Crystal & Symmetry & Functional & Remark & Formation energy per atom [eV atom⁻¹] \\
\hline
AgZnGaSe₃ & Cm & AM05 & doubtful: it includes the strain energy of another functional's geometry & -0.49 \\
Hf₄TaN₄ & I4/m & DFT-r2SCAN & - & -1.63 \\